Simulation summary

r2SCAN+rVV10 gives β-MoTe2 (001) on a HfSiO4 (100) substrate a minimum interfacial distance of 3.07 Å and a potential step due to the interface dipole of -0.04 eV.

r2SCAN+rVV10 predicts that P-3m1 HfTe2(0001) on R-3m Bi2GeTe4(0001) has a minimum interfacial distance of 3.69 Å.

r2SCAN+rVV10 predicts that trigonal SiO2 (10-10) on a rhombohedral Ga2O3 (01-12) substrate has a minimum interfacial distance of 1.64 Å.

r2SCAN+rVV10 gives Pnma NiSi(001) on P63/mmc InSe(0001) a minimum interfacial distance of 2.49 Å and a potential step due to the interface dipole of 0.01 eV.

r2SCAN+rVV10 gives F-43m ZnTe(100) on I-42d MgGeAs2(001) a minimum distance across the interface of 2.40 Å.

r2SCAN+rVV10 predicts that IrO2 (110) on a BaS (100) substrate has a minimum interfacial distance of 2.45 Å and a potential step due to the interface dipole of 2.42 eV.

r2SCAN+rVV10 gives Hf (0001) on a BaSrTi2O6 (100) [perovskite (110)] substrate a minimum interfacial distance of 2.09 Å and a potential step due to the interface dipole of 0.845 eV.

r2SCAN+rVV10 gives TiAlN2 (001) [rock salt (100)] on a Bi2O2Se (103) substrate a minimum interfacial distance of 1.80 Å.

r2SCAN+rVV10 gives Pt2Si (112) on a ZnO (11-20) substrate a minimum interfacial distance of 1.69 Å and a potential step due to the interface dipole of 0.397 eV.

r2SCAN+rVV10 predicts that ThSe (100) on a Ba2SnO4 (001) substrate has a minimum interfacial distance of 2.20 Å and a potential step due to the interface dipole of 2.19 eV.

r2SCAN+rVV10 gives Fe (100) on a Co2FeGa (100) substrate, lattice match 3 a minimum interfacial distance of 2.50 Å.

r2SCAN+rVV10 predicts that Au (100) on a BaPbO3 (121) substrate has a minimum interfacial distance of 2.11 Å and a potential step due to the interface dipole of -0.420 eV.

r2SCAN+rVV10 predicts that LiAlSi (110) on a V2MoO8 (010) substrate has a minimum interfacial distance of 1.74 Å.

r2SCAN+rVV10 predicts that Fm-3m Ir(100) on I-42d MgGeAs2(001) has a minimum interfacial distance of 2.47 Å and a potential step due to the interface dipole of 0.649 eV.

r2SCAN+rVV10 gives Hf5Te4 (110) on a GdTaO4 (001) substrate a minimum interfacial distance of 2.16 Å and a potential step due to the interface dipole of 0.17 eV.

r2SCAN+rVV10 gives Nb3Sn (110) on a La2Zr2O7 (110) substrate a minimum interfacial distance of 2.01 Å and a potential step due to the interface dipole of 1.20 eV.